At the r2SCAN+D4 level, ScHS (#187) shows a calculated density of 3.51 g/cc and a formation energy with respect to competing phases of -73 meV/atom. According to r2SCAN+rVV10, Hf$_2$Hg (#139) has a calculated density of 14.53 g/cc, an energy of cohesion of 4.90 eV atom⁻¹ and an electronic DOS g(E$_F$) of 0.70 per eV per atom. At the DFT (r2SCAN) level, RbYO$_2$ (#166) shows a calculated density of 5.02 g/cc, a formation energy with respect to competing phases of -115 meV/atom and an energy of cohesion of 5.59 eV atom⁻¹. According to DFT (PBEsol), Pr$_2$InSb$_4$ (#115) has a calculated density of 7.17 g/cc and an electronic DOS g(E$_F$) of 0.30 per eV per atom. According to DFT (r2SCAN), NaMn$_4$P$_3$ (#107) has a calculated density of 3.48 g/cc, a formation energy with respect to competing phases of 53 meV/atom and an energy of cohesion of 3.58 eV atom⁻¹. At the DFT (r2SCAN) level, Co3Ni (P63/mmc) shows a calculated density of 9.22 g/cc, a formation energy with respect to competing phases of -15 meV/atom, an energy of cohesion of 4.73 eV atom⁻¹ and an electronic DOS g(E$_F$) of 0.50 per eV per atom. According to r2SCAN+U, NaV2F6 (Pmn21) has a calculated density of 3.46 g/cc. According to r2SCAN+rVV10, K$_2$TiS$_3$ (#15) has a calculated density of 2.37 g/cc, a formation energy with respect to competing phases of -37 meV/atom and an energy of cohesion of 4.27 eV atom⁻¹. According to r2SCAN+U, Ni$_4$FeO$_5$ (#12) has a calculated density of 6.58 g/cc and a formation energy with respect to competing phases of 32 meV/atom. At the DFT (r2SCAN) level, Pr$_2$MgAu$_4$Hg$_2$ (#166) shows a calculated density of 12.08 g/cc and an electronic DOS g(E$_F$) of 0.59 per eV per atom. According to DFT (r2SCAN), OsBe2H6 (Fm-3m) has a calculated density of 6.31 g/cc, a formation energy with respect to competing phases of 239 meV/atom and an energy of cohesion of 3.17 eV atom⁻¹. According to DFT (r2SCAN), BaPt$_2$B$_2$ (#70) has a calculated density of 10.75 g/cc, an energy of cohesion of 5.68 eV atom⁻¹ and an electronic DOS g(E$_F$) of 0.48 per eV per atom. According to DFT (PBE), Zr$_4$PdZn (#65) has a calculated density of 7.27 g/cc, a formation energy with respect to competing phases of 3 meV/atom, an energy of cohesion of 5.27 eV atom⁻¹ and an electronic DOS g(E$_F$) of 0.60 per eV per atom. In the lab, CaSO4 (Cmcm) shows a cohesive energy of 2887.8 kJ/mol (298.15 K, enthalpy of atomisation at 298 K). In the lab, CaSO4 (orthorhombic, Cmcm) shows a density of 2.96 g/cm³ (298 K). According to DFT (r2SCAN), barite-type CaSO4 (Pnma) has a calculated density of 3.20 g/cc and an energy of cohesion of 5.08 eV atom⁻¹. At the r2SCAN+rVV10 level, KSO3F·H2O (Cc) shows a calculated density of 2.23 g/cc and an energy of cohesion of 4.00 eV atom⁻¹. According to DFT (r2SCAN), CaOsSb (#62) has a calculated density of 9.07 g/cc, a formation energy with respect to competing phases of 444 meV/atom, an energy of cohesion of 4.54 eV atom⁻¹ and an electronic DOS g(E$_F$) of 0.71 per eV per atom. According to DFT (r2SCAN), Mn$_4$GeSb$_3$ (#194) has a calculated density of 6.67 g/cc, a formation energy with respect to competing phases of 45 meV/atom, an energy of cohesion of 3.22 eV atom⁻¹ and an electronic DOS g(E$_F$) of 0.41 per eV per atom. At the r2SCAN+rVV10 level, MoO$_2$(OH) (#40) shows a calculated density of 4.42 g/cc, a formation energy with respect to competing phases of 102 meV/atom, an energy of cohesion of 5.09 eV atom⁻¹ and an electronic DOS g(E$_F$) of 0.21 per eV per atom. According to r2SCAN+rVV10, Mg5CdP2N2 (P4/mmm) has a calculated density of 3.62 g/cc, a formation energy with respect to competing phases of 162 meV/atom and an energy of cohesion of 3.40 eV atom⁻¹. At the DFT (PBE) level, Ag$_3$O$_4$ (#223) shows a calculated density of 6.60 g/cc, a formation energy with respect to competing phases of 139 meV/atom, an energy of cohesion of 2.81 eV atom⁻¹ and an electronic DOS g(E$_F$) of 0.36 per eV per atom. According to r2SCAN+U, Fe$_2$GeO$_5$ (#1) has a calculated density of 5.40 g/cc and a formation energy with respect to competing phases of 38 meV/atom. According to r2SCAN+rVV10, RbInAl$_2$Te$_4$ (#97) has a calculated density of 4.99 g/cc, a formation energy with respect to competing phases of 10 meV/atom and an energy of cohesion of 3.32 eV atom⁻¹. At the DFT (r2SCAN) level, AgMnO2 (C2/m) shows a calculated density of 6.48 g/cc and an energy of cohesion of 4.37 eV atom⁻¹. Experiment gives K2PdO2 (Immm) a density of 4.44 g/cm³ (X-ray density, X-ray diffraction). At the DFT (PBE) level, K$_2$PdO$_2$ (#71) shows a calculated density of 4.26 g/cc, a formation energy with respect to competing phases of -31 meV/atom and an energy of cohesion of 3.36 eV atom⁻¹.